Computed values

| crystal | space group | case | theory | result |
|---|---|---|---|---|
| K5AuO2I2 | Pbam | - | HSE06 | computed electronic band gap 3.45 eV |
| Co4PdPt2Mn2 | C2/m | - | PBEsol | computed electronic band gap 0.00 eV |
| SmBi2O4I | P4/mmm | - | r2SCAN | occupation n_2p per O atom 5.0; occupied O 2p band center relative to the valence band maximum -2.56 eV; occupation n_5p per I atom 5.5; occupied I 5p band center relative to the valence band maximum -1.40 eV |
| Nb6C5N | P-31m | - | LDA (VWN) | electronic density of states near the Fermi level (within about 0.4 eV) 0.438 states/eV per atom |
| Cu3WO6 | Pa-3 | - | r2SCAN | largest local moment 0.61 Bohr magnetons; saturation magnetization 0.00 T; lowest energy among non-FM spin configurations, referenced to FM -23 meV per magnetic atom |
| CuMgP4O12 | C2/c | - | r2SCAN | root-mean-square displacement of Cu along one axis at 298 K 0.079 Å; root-mean-square displacement of Mg along one axis at 298 K 0.082 Å; root-mean-square displacement of P along one axis at 298 K 0.074 Å; root-mean-square displacement of O along one axis at 298 K 0.102 Å |
| C24H27NO6 | P1 | - | r²SCAN+rVV10 | single-crystal elastic constant C44 5.6 GPa; single-crystal elastic constant C55 4.4 GPa; single-crystal elastic constant C66 6.8 GPa; single-crystal elastic constant C14 0.7 GPa; single-crystal elastic constant C15 -0.1 GPa; single-crystal elastic constant C16 1.5 GPa |
| Zn6S4SeTe | P3m1 | - | r2SCAN | cell volume per atom 21.5 Å^3/atom |
| Ta4Mo | I4/m | - | r2SCAN | shear modulus 72.1 GPa; Young's modulus of elasticity 194 GPa; Poisson ratio (ν) 0.35; calculated density 15.5 g/cm³; inverse volume compressibility 213 GPa; universal anisotropy index A^U 0.03 |
| Ni3P2Se8 | P-3m1 | - | HSE06 | computed monolayer band gap 1.89 eV |
| Pd6Ag2P (3 1 1) surface | Fm-3m | - | r2SCAN | work function φ 4.67 eV |
| tungsten diarsenide (WAs2) | C2/m | +2% uniaxial strain along [010] | r2SCAN | electronic density of states near the Fermi level (within about 0.2 eV) 0.391 states/eV per atom; ΔE vs. the undeformed cell 4.058 meV/atom; tension-positive uniaxial stress 3.524 GPa |